Simulation summary

Q: What does DFT-r2SCAN give for LiMoP2O7 [C2]?
A: The cell volume V (Z = 2) is 247.3 Å³.

Task: estimate the PET-OMAD-S (machine-learned potential) result for beta-brass (CuZn) [Pm-3m].
Answer: cell volume V 24.62 Å³ and number of atoms in the cell 2

Task: estimate the DFT-PBEsol result for Cu3Hg2In3Te8 [P-4, #81].
Answer: cell volume V (16 atoms) 492.1 Å³

Q: What does DFT-PBEsol give for K4CuCrS4 [I222]?
A: The cell volume V (20 atoms) is 498.4 Å³.

Task: estimate the DFT-PBEsol result for VCrIr6 [P4/mmm, #123].
Answer: cell volume V 108.7 Å³ and number of formula units Z 1

Task: estimate the DFT-PBEsol result for Ba6Mo2N6O [R-3, #148].
Answer: cell volume V (hexagonal axes) 967.3 Å³, number of formula units Z 3 and volume per atom 21.50 Å³

Q: What does DFT-PBEsol give for AuGaSe2 [I-42d, #122]?
A: The cell volume V is 386.5 Å³, the number of formula units Z is 4 and the volume per atom is 24.16 Å³.

Q: What does PET-OMAD-S+D3(BJ) (machine-learned potential) give for Sn4SiS4Se6 [P3m1, #156]?
A: The cell volume V is 325.6 Å³ and the number of atoms in the cell is 15.